Calculations on FeLu2MnO6 (P2_1/c) with r²SCAN+U yield a cell volume V (Z = 2) of 219.0 Å³.
With r²SCAN, we obtain for Cd2Ni3W (P4/mmm) a cell volume V of 84.44 Å³, a number of formula units Z of 1 and a volume per atom of 14.07 Å³.
With PBEsol+D3(BJ), we obtain for ordered Mg0.5Cd0.25Zn0.25Se (P3m1) a cell volume V of 203.2 Å³ and a number of atoms in the cell of 8.
With WC, we obtain for bcc W a cell volume V (2 atoms) of 31.62 Å³.
Calculations on TaRh2B4 (Immm) with r²SCAN yield a cell volume V of 132.4 Å³ and a number of formula units Z of 2.
With GGA-PBEsol, we obtain for Ag2ZnSnS4 (Aem2) a cell volume V of 714.9 Å³, a number of formula units Z of 4 and a volume per atom of 22.34 Å³.
With GGA-PBEsol, we obtain for CoHf2Pt3Si4 (Cm) a cell volume V (20 atoms) of 299.4 Å³.
Calculations on rock-salt CdS with PET-OMAD-S (machine-learned potential) yield a cell volume V (Z = 4) of 157.8 Å³.
Calculations on C2NNb3 (Immm) with r²SCAN yield a cell volume V of 133.3 Å³ and a number of formula units Z of 2.
With GGA-PBEsol, we obtain for CaCdSi2O4(OH)4 (P1) a cell volume V (16 atoms) of 152.2 Å³ and a volume per atom of 9.510 Å³.
With HSE, we obtain for AgCu3Pd6Sb2 (Cm) a cell volume V of 369.0 Å³, a number of atoms in the cell of 24 and a volume per atom of 15.37 Å³.
With r²SCAN, we obtain for Au2C2Ti3 (P-3m1) a cell volume V (Z = 1) of 94.08 Å³ and a volume per atom of 13.44 Å³.
With r²SCAN, we obtain for Sr2V5O9 (P4/mmm) a cell volume V of 173.4 Å³ and a number of formula units Z of 1.
With HSEsol, we obtain for Be7CaSb16Sn8 (I-4) a cell volume V (64 atoms) of 1820 Å³.
Calculations on In2Ti3Zn (P4/mmm) with r²SCAN yield a cell volume V of 106.2 Å³ and a number of formula units Z of 1.
With r²SCAN, we obtain for AlCsGeSn4 (I-4m2) a cell volume V of 479.8 Å³ and a number of atoms in the cell of 14.
With r²SCAN, we obtain for BeZnSe2 (Cm) a cell volume V (Z = 4) of 317.0 Å³.
With r²SCAN, we obtain for AlIr2Mn2 (I4/mmm) a cell volume V (10 atoms) of 139.1 Å³.
With r²SCAN+D3(BJ)+SOC, we obtain for AgBaLi2Zn (I4mm) a cell volume V (Z = 2) of 243.0 Å³.
Calculations on AuBaBi (P-6m2) with r²SCAN+rVV10 yield a cell volume V (Z = 1) of 97.71 Å³.
Calculations on In2SSe2 (Imm2) with PET-OMat-S (machine-learned potential) yield a cell volume V of 302.0 Å³, a number of formula units Z of 2 and a volume per atom of 30.20 Å³.
Calculations on tetragonal Na3SbS4 (P-421c) with r²SCAN+rVV10 yield a cell volume V (16 atoms) of 363.0 Å³ and a volume per atom of 22.69 Å³.
Calculations on Al2O6RuV (R3) with r²SCAN+U yield a cell volume V (hexagonal axes, Z = 3) of 282.3 Å³.
Calculations on Ti5O9 (P-1) with r²SCAN+U yield a cell volume V (Z = 2) of 299.6 Å³ and a volume per atom of 10.70 Å³.
With HSE, we obtain for perovskite ErO3Sc a cell volume V of 240.2 Å³ and a number of atoms in the cell of 20.
Calculations on Cd6Te7Zn (R3m) with r²SCAN yield a cell volume V (hexagonal axes) of 1443 Å³ and a number of atoms in the cell of 42.
Calculations on antiperovskite Ba3SnO (Pm-3m) with GGA-PBEsol yield a cell volume V of 158.8 Å³ and a number of atoms in the cell of 5.
Calculations on ordered Ga0.75Al0.25As0.75Sb0.25 (R3m) with N12 yield a cell volume V (hexagonal axes) of 574.6 Å³ and a number of atoms in the cell of 24.
With GGA-PBEsol, we obtain for Sn2Si3Ge5 (I-4m2) a cell volume V (20 atoms) of 478.5 Å³.
Calculations on NiPb2Pt (P-3m1) with GGA-PBEsol yield a cell volume V (4 atoms) of 80.36 Å³ and a volume per atom of 20.09 Å³.
With MACE-MPA-0 (machine-learned potential), we obtain for AgAsBa (P6_3/mmc) a cell volume V (Z = 2) of 169.7 Å³.
Calculations on Zr3Ni4Sb2As2 (I-42m) with r²SCAN yield a cell volume V of 412.9 Å³, a number of atoms in the cell of 22 and a volume per atom of 18.77 Å³.